Computed values

formula	space group	method	remark	result
Mn2TlCl6	P-31m	r2SCAN+U+rVV10	-	unit-cell volume 223.0 Å³; number of formula units Z 1; volume per atom 24.78 Å³
Ni2PAs	P-6m2	PET-OMat-S (machine-learned potential)	-	cell volume 53.73 Å³; number of formula units Z 1
Pb2Ni2BaO7	I4/mmm	GGA-PBEsol	not the ground state	cell volume V 319.5 Å³; number of formula units Z 2
Cd6TeSSe4	Cm	GGA-PBEsol	-	cell volume V (24 atoms) 685.5 Å³
ZnHgSSe	P3m1	GGA-PBEsol	-	volume of the unit cell (4 atoms) 95.56 Å³
CuTiHf	P4/mmm	HSE12+SOC	-	unit cell volume 102.7 Å³; number of atoms in the cell 6
Pb3MgSeSTe2	Pm	r²SCAN	-	volume of the conventional unit cell 260.9 Å³; number of atoms in the cell 8
stannite-type SnMgCu2Se4	-	r2SCAN+rVV10	-	unit-cell volume 379.0 Å³; number of atoms in the cell 16